1. monoclinic KTlMoO4 (space group No. 12): r2SCAN+rVV10 net moment per formula unit 0.00 μB